Calculated properties

Within r²SCAN, MoPt3 (I4/mmm) is found to have a minimum molybdenum–platinum bond distance d_min of 2.75 Å and a shortest Pt–Pt bond length of 2.75 Å. the NaErS2 (0001)/Ag2BaS2 (0001) heterojunction was studied in r²SCAN+rVV10 with HSE06 band edges (remark: 4f levels left out), where its valence band offset ΔE_v (positive if lower in Ag2BaS2) equals -0.946 eV and its conduction band offset ΔE_c (positive if lower in Ag2BaS2) equals 0.205 eV.